Task: estimate the DFT (r2SCAN) result for UScO<sub>4</sub> (Ibam) (remark: the magnetic order is undecided).
Answer: net spin moment 0.17 Bohr magnetons per atom

Task: estimate the DFT (r2SCAN) result for Pa3Pt3Bi4 (I-43d) (remark: the magnetic order is undecided).
Answer: net spin moment 0.00 Bohr magnetons per atom

Task: estimate the DFT (r2SCAN) result for rock-salt BaSe (Fm-3m).
Answer: net spin moment 0.00 Bohr magnetons per atom

Q: What does r2SCAN+rVV10 give for Hg<sub>3</sub>SbF<sub>6</sub> (P-31m)?
A: The net spin moment is 0.00 Bohr magnetons per atom.